{"formula": "amorphous Hf2Tb2O7 on monolayer MoS2", "xc": "r2SCAN", "remark": "a learned potential made the glass; this method failed its lab check", "dielectric film density [g/cm³]": 8.545, "gate dielectric optical permittivity ε_opt": 3.986}
{"formula": "GaN0.27O1.09/GaN", "xc": "r2SCAN", "remark": "a learned potential made the glass", "dielectric film density [g/cm³]": 5.069, "gate dielectric optical permittivity ε_opt": 3.848}
{"formula": "Dy0.8Mg0.2O1.4/GaN", "xc": "r2SCAN", "remark": "a learned potential made the glass", "dielectric film density [g/cm³]": 7.581, "gate dielectric optical permittivity ε_opt": 3.740}
{"formula": "LaN0.39O0.91/InGaAs2", "xc": "r2SCAN", "remark": "a learned potential made the glass; this method failed its lab check", "dielectric film density [g/cm³]": 5.761, "gate dielectric optical permittivity ε_opt": 4.998}